Simulation summary

r2SCAN+rVV10 and r2SCAN gives KAsSe$_{2}$ (No. 9) a centre of the most intense infrared absorption band of 197 cm⁻¹, an absolute infrared intensity of the most intense band of 121 km/mol, a summed IR intensity ΣI_IR of 428 km/mol and a maximum polar LO phonon wavenumber of 296 cm⁻¹.
r2SCAN+rVV10 gives SnLa$_{3}$O (No. 12) a G of 23.4 GPa, a Young's modulus of 61.8 GPa, a Poisson's ratio of 0.32, a mass density of 6.29 g cm⁻³, an inverse volume compressibility of 56.4 GPa and a Ranganathan–Ostoja-Starzewski anisotropy index of 1.3.
r2SCAN+U predicts that Ba2NiWO6 (Fm-3m) (at 300 K) has a phonon frequency below which 50% of the heat is carried of 74 cm⁻¹ and a phonon frequency below which 90% of the heat is carried of 323 cm⁻¹.
r²SCAN gives PbNa$_{6}$O$_{5}$ (No. 107) (temperature: 300 K) a lattice thermal conductivity along the a axis within a single 100 nm grain of 2.3 W/(m K), a lattice thermal conductivity along the b axis within a single 100 nm grain of 2.3 W/(m K) and a c-axis κ$_{ph}$ within one 100 nm crystallite of 2.2 W/(m K).
r²SCAN gives Mg$_{6}$Si$_{2}$N (No. 225) a ⟨q$_{Bader}$⟩(Si) of -3.04 e and a ⟨q$_{Bader}$⟩(N) of -2.55 e.
HSE06 predicts that the (11$\bar{3}$) surface of HgKSbS$_{3}$ (No. 15) (top layer a half layer of K, then S, from the bulk band edges) has a surface IP of 5.23 eV.
r²SCAN gives Fr2KPbF6 (Fm-3m) a maximum local spin magnetic moment μ$_{spin}$ within a sphere of 0.17 μB.
r2SCAN+U shifted to the HSE06 gap predicts that MoMgF$_{5}$ (No. 14) has a long-wavelength limit of the optical refractive index n$_{∞}$ of 1.52, an ion-clamped dielectric constant of 2.33, an index of refraction at 589 nm of 1.54, a zero-frequency electronic birefringence Δn(0) of 0.013, an optical anisotropy Δn (589 nm) of 0.013 and a V$_{d}$ of 57.
r2SCAN shifted to the HSE06 gap gives AuCm$_{3}$O$_{6}$ (No. 2) a photon energy at which the direct absorption coefficient reaches 1 μm⁻¹ of 2.86 eV, a theoretical blueshift of the absorption onset from the bandgap of 0.26 eV, a photon energy at which the direct absorption coefficient reaches 10 μm⁻¹ of 3.34 eV, a direct absorption coefficient at 589 nm of 0.00 per μm and an ideal PCE at 0.5 μm absorber thickness (direct transitions only) of 5.4 %.
r2SCAN+rVV10 predicts that PdGa(100) on a LaNbO$_{4}$(110) substrate (remark: this method failed a lab check: work of separation) has a work of separation per unit area of 0.80 J/m².
r2SCAN+D3(BJ) gives a free-standing 2D crystal of NbSiSe (No. 129) (1-layer) a cleavage energy E$_{cl}$ of 0.55 J/m².
r2SCAN+U predicts that Fe11O16 (P2/m) has a volume of 11.2 Å3/atom.
SevenNet-0 (machine-learned potential) gives GaY$_{4}$N$_{5}$ (No. 71) an E$_{form}$ of -1.35 eV/atom.
r²SCAN gives Na2TiSb2S6 (C2/m) a NN Ti–S separation of 2.44 Å, a NN Sb–S separation of 2.66 Å and a NN Na–S separation of 2.86 Å.
r²SCAN gives InCu$_{5}$O$_{4}$ (No. 2) (remark: the magnetic order is undecided) a maximum local magnetic moment of 0.06 μB, a spontaneous magnetization of 0.00 T and a magnitude of the spin polarisation P at the Fermi energy of 52 %.
r²SCAN gives ruthenium-99 Mössbauer spectra of ordered RuGe$_{0.2}$Si$_{0.8}$ (No. 123) a mean isomer shift δ with respect to metallic ruthenium of -0.49 mm/s.
HSE06 predicts that Eu(BH4)3 (Fm-3c) has a theoretical energy gap of 2.63 eV.
GGA-PBEsol predicts that AlCr$_{2}$ (No. 164) (all spins aligned parallel) has a theoretical energy gap of 0.00 eV.
r²SCAN predicts that Al$_{6}$Ru$_{3}$Ti$_{2}$Hf (No. 44) has a lowest q = 0 optical phonon frequency ν$_{opt}$ (minus sign if imaginary) of 84.97 cm⁻¹.
r²SCAN predicts that Sn$_{3}$Ga$_{3}$In (No. 148) has a d$_{NN}$(Ga–Ga) of 2.67 Å, a NN In–Ga separation of 2.90 Å and a NN Ga–Sn separation of 2.93 Å.
r2SCAN+rVV10 gives Pu$_{2}$ScLi$_{3}$Te$_{6}$ (No. 12) a volume of 28.4 Å3/atom.
r²SCAN predicts that Eu$_{2}$LiSi$_{3}$ (No. 12) has a 46 component of the elastic stiffness tensor in Voigt notation of -4.4 GPa.
rVV10 gives GeIn$_{2}$S$_{2}$Te$_{2}$ (No. 160) (cell parameters taken from SnIn$_{2}$S$_{2}$Te$_{2}$) a lowest q = 0 optical phonon frequency ν$_{opt}$ (minus sign if imaginary) of -67.01 cm⁻¹.
HSE06 predicts that VW$_{2}$TaP$_{4}$ (No. 187) has an electronic DOS in a window of about ±0.2 eV centered on the Fermi energy of 0.394 states/eV per atom.